According to a learned potential, quasi-harmonic to first order, on a structure that the potential relaxed and DFT didn't, NaCl-type ScAs has a linear thermal expansion coefficient α_c at 300 K calculated with a machine learning interatomic potential of 9.1 ×10⁻⁶ K⁻¹.